Computed values

According to r2SCAN meta-GGA, delafossite CuScO2 (R-3m) (at 600 K) has a cubic forces at classical thermal displacements percent of harmonic of 27, a four phonon percent of heat carrying phonons scattering of 26 and a tunnelling percent of conductivity of 3.
According to r2SCAN+U, honeycomb layered Na3Co2SbO6 (at T = 600 K) has a cubic forces at classical thermal displacements percent of harmonic of 24, a four phonon percent of heat carrying phonons scattering of 12 and a tunnelling percent of conductivity of 15.